Simulation summary

[DFT (r2SCAN)] HgZnS2 (Pna21): Fröhlich coupling constant α for electrons = 0.579, polaron binding energy E_pol (electron) = 16 meV, polaron effective mass m*p (electron) = 0.13 m_0, Fröhlich polaron coupling constant for holes = 1.45, hole polaron stabilization energy = 40 meV, polaron effective mass mp* (holes) = 1.2 m_0
[DFT (r2SCAN)] PrP3O9 (C2221): Fröhlich coupling constant α for electrons = 2.87, polaron binding energy E_pol (electron) = 179 meV, polaron effective mass m*p (electron) = 1.1 m_0, effective longitudinal optical phonon frequency = 60 meV
[DFT (r2SCAN)] cubic GeMg2: Fröhlich coupling constant α for electrons = 0.266, polaron binding energy E_pol (electron) = 8.9 meV, polaron effective mass m*p (electron) = 0.26 m_0, Fröhlich polaron coupling constant for holes = 0.362, hole polaron stabilization energy = 12 meV, polaron effective mass mp* (holes) = 0.42 m_0
[r²SCAN+rVV10 and r²SCAN] rock-salt CaSe (Fm-3m): Fröhlich coupling constant α for electrons = 1.37, polaron binding energy E_pol (electron) = 47 meV, polaron effective mass m*p (electron) = 0.52 m_0, Fröhlich polaron coupling constant for holes = 1.60, hole polaron stabilization energy = 54 meV, polaron effective mass mp* (holes) = 0.96 m_0
[r²SCAN+rVV10 and r²SCAN] gamma-GaSe: Fröhlich coupling constant α for electrons = 0.258, polaron binding energy E_pol (electron) = 7.9 meV, polaron effective mass m*p (electron) = 0.15 m_0, Fröhlich polaron coupling constant for holes = 0.530, hole polaron stabilization energy = 16 meV, polaron effective mass mp* (holes) = 0.38 m_0
[DFT (r2SCAN)] Ca3Ga2P4 (C2/c): Fröhlich coupling constant α for electrons = 0.890, polaron binding energy E_pol (electron) = 30 meV, polaron effective mass m*p (electron) = 0.53 m_0, Fröhlich polaron coupling constant for holes = 0.744, hole polaron stabilization energy = 26 meV, polaron effective mass mp* (holes) = 0.39 m_0
[r²SCAN+rVV10 and r²SCAN] Ca4Sb2S (I-42d): Fröhlich coupling constant α for electrons = 1.78, polaron binding energy E_pol (electron) = 41 meV, polaron effective mass m*p (electron) = 0.94 m_0, Fröhlich polaron coupling constant for holes = 1.46, hole polaron stabilization energy = 32 meV, polaron effective mass mp* (holes) = 0.61 m_0
[r²SCAN+rVV10 and r²SCAN] In2Se3 (I41md, No. 109): Fröhlich coupling constant α for electrons = 0.853, polaron binding energy E_pol (electron) = 17 meV, polaron effective mass m*p (electron) = 0.26 m_0, Fröhlich polaron coupling constant for holes = 1.72, hole polaron stabilization energy = 36 meV, polaron effective mass mp* (holes) = 1.5 m_0
[DFT (r2SCAN)] In4O9Sc2 (P-3c1, No. 165): Fröhlich coupling constant α for electrons = 1.24, polaron binding energy E_pol (electron) = 94 meV, polaron effective mass m*p (electron) = 0.41 m_0, Fröhlich polaron coupling constant for holes = 2.73, hole polaron stabilization energy = 211 meV, polaron effective mass mp* (holes) = 2.7 m_0
[r²SCAN+rVV10 and r²SCAN] SrCl2·2H2O (C2/c, No. 15): Fröhlich coupling constant α for electrons = 2.75, polaron binding energy E_pol (electron) = 113 meV, polaron effective mass m*p (electron) = 0.71 m_0, Fröhlich polaron coupling constant for holes = 6.72, effective longitudinal optical phonon frequency = 40 meV
[DFT (r2SCAN)] Ag2BeSe4Si (I-4, No. 82): Fröhlich coupling constant α for electrons = 0.366, polaron binding energy E_pol (electron) = 11 meV, polaron effective mass m*p (electron) = 0.19 m_0, effective longitudinal optical phonon frequency = 31 meV
[DFT (r2SCAN)] alpha-LiNOSi: Fröhlich coupling constant α for electrons = 1.49, polaron binding energy E_pol (electron) = 149 meV, polaron effective mass m*p (electron) = 0.67 m_0, Fröhlich polaron coupling constant for holes = 3.56, hole polaron stabilization energy = 367 meV, polaron effective mass mp* (holes) = 6.8 m_0